tetragonal PdAgSn (P4/nmm) by r2SCAN => volume of the unit cell (6 atoms) 110.3 Å³, volume per atom 18.39 Å³
orthorhombic Cs2PbPBr (Cmmm) by PBE => volume of the unit cell (Z = 2) 453.9 Å³, volume per atom 45.39 Å³
orthorhombic Hf3Zr2TiPd6 (Cmm2) by PET-MAD-S 1.6 (machine-learned potential) => volume of the unit cell 433.9 Å³, number of formula units Z 2, volume per atom 18.08 Å³
monoclinic KB2F7 (P21/c) by r2SCAN => volume of the unit cell 535.2 Å³, number of atoms in the cell 40
orthorhombic InAl3As3Sb (Ima2) by SevenNet-0 (machine-learned potential) => volume of the unit cell 847.5 Å³, number of atoms in the cell 32
Cu2HgSiTe2S2 (C2) by r2SCAN => volume of the unit cell (16 atoms) 372.6 Å³
rhombohedral Co2PdSn4 (R-3m) by PBEsol => volume of the unit cell (hexagonal axes, Z = 3) 388.3 Å³
Ti4ZnSnC2 (P-6m2) by PET-OMat-S (machine-learned potential) => volume of the unit cell (Z = 1) 115.9 Å³
Sr2TiRuO6 (I4/m) by PBE => volume of the unit cell (20 atoms) 246.0 Å³, volume per atom 12.30 Å³
Ni2FeAl (I4/mmm) by r2SCAN => volume of the unit cell (8 atoms) 92.88 Å³
hexagonal niobium digermanide (NbGe2) (P6222) by r2SCAN => volume of the unit cell (Z = 3) 145.5 Å³
tetragonal Sr2YFe3O8 (P4/mmm) by PBE+U => volume of the unit cell (14 atoms) 179.9 Å³